ThGeSe [No. 139] / DFT (r2SCAN) / unit-cell volume (Z = 4) 291.0 Å³
Cd2SnPbAs2Sb2 [P1] / DFT (r2SCAN) / unit-cell volume (Z = 1) 258.8 Å³
Ti6NbMo2Ni3 [No. 65] / DFT (PBEsol) (remark: doubtful: it relaxed to a cell whose proportions differ from the given one's by over 8%) / unit-cell volume (24 atoms) 347.1 Å³
IrO2H [No. 166] / DFT (r2SCAN) / unit-cell volume (hexagonal axes, Z = 3) 112.9 Å³ / volume per atom 9.410 Å³
Au4In3Sn3Sb2 [R3m] / hybrid DFT (HSE06) / unit-cell volume (hexagonal axes, Z = 3) 902.8 Å³
AgCu3Al3 [R3m] / DFT (PBEsol) / unit-cell volume (hexagonal axes) 292.6 Å³ / number of atoms in the cell 21
Fr2Rb3H5 [No. 12] / r2SCAN+rVV10 / unit-cell volume 584.6 Å³ / number of atoms in the cell 20
Cu2PF [No. 166] / PET-MAD-S 1.6 (machine-learned potential) / unit-cell volume (hexagonal axes, Z = 3) 149.1 Å³ / volume per atom 12.43 Å³
ScTaO3S [No. 2] / r2SCAN+rVV10 / unit-cell volume (Z = 8) 646.1 Å³ / volume per atom 13.46 Å³
Ca3Sn2PbSe6 [No. 12] / r2SCAN+SOC / unit-cell volume 651.6 Å³ / number of formula units Z 2
WNi2Pt6 [No. 12] / DFT (r2SCAN) / unit-cell volume 256.9 Å³ / number of formula units Z 2
Hf5Sn3C [P63/mcm] / DFT (r2SCAN) / unit-cell volume (18 atoms) 350.1 Å³
NbNi2Ga [No. 123] / OFR2 / unit-cell volume (4 atoms) 51.11 Å³ / volume per atom 12.78 Å³
RbNi2As2 [No. 139] / DFT (PBE) / unit-cell volume (Z = 2) 221.8 Å³
Mn2ZrGe4O12 [No. 125] / r2SCAN+U / unit-cell volume 456.4 Å³ / number of formula units Z 2
Hf2Si2SeS [P4mm] / PET-OMAD-S (machine-learned potential) / unit-cell volume (6 atoms) 101.6 Å³